formula, symmetry, functional, remark, result
NaTaN2, R-3m, DFT-r2SCAN, -, net magnetic moment 0.00 μB per formula unit
CsMnVF₆, #162, BEEF-vdW, another spin order may be lower, M_tot per f.u. 7.00 μ_B
P₂S₂I₄, #12, r²SCAN+D4, -, net moment 0.00 μB/formula unit
Cu₂O, #64, r²SCAN+U, -, total spin moment 0.00 μB per formula unit
Sr₁₆MnV₇O₃₂, #12, r²SCAN+U, the magnetic order is undecided, net moment 10.00 μB/formula unit
Mg₈Sc₁₅GaO₃₂, #166, r²SCAN0, -, magnetic moment 0.00 μB per formula unit
ZrSiAs, P4/nmm, DFT-r2SCAN, -, total magnetic moment per formula unit 0.00 μB
PbLuCuS₃, #63, DFT-r2SCAN, -, total spin moment 0.00 μB per formula unit